Simulation summary

Crystal & Space group & Method & Result \\
\hline
Al3B5PSb7 & Pmm2, orthorhombic & r2SCAN & cell volume (16 atoms) 338.9 Å³ \\
Al3As5In2 & I-4m2, tetragonal & LDA & cell volume 486.4 Å³; number of formula units Z 2; volume per atom 24.32 Å³ \\